Simulation summary

Formula  Theory  Result
Ga$_{2}$In$_{2}$AsSb$_{3}$ system at a strain level of −2 percent  VASP (mBJ)  B_rad 0.326 10⁻¹⁰ cm³/s; log₁₀ C$_{p}$ (direct Auger) -26.03 cm⁶/s; height of the lowest X or L conduction-band minimum 0.00141 eV
GaIn$_{3}$Sb$_{4}$ system at a strain level of −0.5 percent  golden rule on k·p from HSE with spin-orbit coupling, exact exchange interpolated by composition  B_rad 0.518 10⁻¹⁰ cm³/s